DFT results

According to r2SCAN shifted to the HSE06 gap, Pb2ScPaO6 [#12] has a principal refractive index at 589 nm (axis inclined 4° to c) of 2.39, a n (E ∥ b, λ = 589 nm) of 2.40 and a principal refractive index at 589 nm (axis close to the bc-plane normal) of 2.47. According to r2SCAN+rVV10 shifted to the HSE06 gap, BaPb2O2Te [P21/m] has a n (E ∥ b, λ = 589 nm) of 2.79, a principal refractive index at 589 nm (axis close to the bc-plane normal) of 3.01 and a principal refractive index at 589 nm (axis inclined 3° to c) of 3.32.